Calculated properties

## Li₂MgSi (space group F-43m)
DFT (r2SCAN) results
unit-cell volume: 257.4 Å³
number of formula units Z: 4

## Cu₁₁O₃ (space group I-4m2)
DFT (r2SCAN) results
cell volume (56 atoms): 672.6 Å³

## rhombohedral AgTaO₃ (space group R3c)
revPBE+D3 results
cell volume V (hexagonal axes): 367.2 Å³
number of atoms in the cell: 30

## Fe₂CoNi (space group P3m1)
EAM (force field) results
unit cell volume (Z = 1): 45.36 Å³
volume per atom: 11.34 Å³